According to PBE, Ta2ScLaO8 (I-4) has a volume of the unit cell of 306.9 Å³, a number of atoms in the cell of 24 and a volume per atom of 12.79 Å³.

At the PBEsol level, BaSrAg2Au2Sn2Se8 (P2) shows a volume of the unit cell of 432.5 Å³ and a number of atoms in the cell of 16.

At the r2SCAN level, TiVO4 (P42/m) shows a volume of the unit cell (Z = 4) of 297.1 Å³.

According to PBEsol, WTiGe2Si2 (C2) has a volume of the unit cell (12 atoms) of 172.5 Å³.

At the r2SCAN level, InTe (R-3m) shows a volume of the unit cell (hexagonal axes, Z = 6) of 451.1 Å³.

At the r²SCAN+rVV10 level, P4O7S (P1) shows a volume of the unit cell (12 atoms) of 178.7 Å³ and a volume per atom of 14.89 Å³.

According to optB88-vdW, ScNbS4 (P2/c) has a volume of the unit cell of 251.9 Å³ and a number of formula units Z of 2.

According to EAM (force field), AlCo (P3m1) has a volume of the unit cell of 73.16 Å³ and a number of atoms in the cell of 6.

According to r2SCAN, Ta3AlN6 (Cmcm) has a volume of the unit cell (120 atoms) of 1456 Å³ and a volume per atom of 12.13 Å³.

According to PET-OMAD-S+D3(BJ) (machine-learned potential), AlGa2In3P6 (Pm) has a volume of the unit cell of 264.6 Å³ and a number of formula units Z of 1.

At the SevenNet-0 (machine-learned potential) level, CsCl-type CuSc shows a volume of the unit cell of 34.49 Å³ and a number of formula units Z of 1.

At the MACE-MPA-0 (machine-learned potential) level, NiCrCaP2 (F222) shows a volume of the unit cell of 311.9 Å³ and a number of formula units Z of 4.